HSE06+D3 gives HP1-SiS2 in #14 ([010], [100] shear strain component = +3.6%) a calculated smallest valence-to-conduction band gap at the same k-point of 4.529 eV, a reciprocal of the direction-averaged inverse hole effective mass of 1.541 m0, an E_strain of 0.543 meV per atom and a σ_shear of 0.203 GPa.
r²SCAN predicts that ZrTiN in Pmmn has a highest phonon energy ħω_max of 78 meV.
r²SCAN gives CaMg3Ir in #11 a g(E_F) of 0.38 per eV per atom.
HISS gives the (001) surface of BaY3Ru in Pmma (13.3 Å film) an electron work function of 2.7 eV.
r²SCAN predicts that Ni2HfGe in #194 has an electric field gradient V_zz at Ni of -1.90 ×10²¹ V/m², a Ni quadrupolar asymmetry parameter η_Q of 0.00, a magnitude of C_Q(Ni) of 7.45 MHz, a position of the highest-frequency peak in the nickel NQR spectrum of 3.73 MHz, an electric field gradient V_zz at Hf of -10.5 ×10²¹ V/m² and a Hf quadrupolar asymmetry parameter η_Q of 0.00.
r2SCAN+U gives La2NiMnO6 in #12 a formation energy relative to the convex hull of 0.0 meV per atom and a D_calc of 6.95 g/cm³.
r2SCAN+rVV10 gives C8H22Al2F2N2O8P2 in #2 a mean atoms-in-molecules (AIM) charge on N of -1.13 e, a mean atoms-in-molecules (AIM) charge on H of 0.13 e, a mean atoms-in-molecules (AIM) charge on Al of 2.60 e, a mean atoms-in-molecules (AIM) charge on C of 0.14 e, a mean atoms-in-molecules (AIM) charge on P of 3.91 e and a mean atoms-in-molecules (AIM) charge on O of -1.62 e.
r2SCAN+rVV10 with HSE06 band edges predicts that a V_Ag center in Ag2SnTeS2 in #44 has an ε(0/-1) − E_v of 0.04 eV and an E_c − ε(0/-1) of 0.90 eV.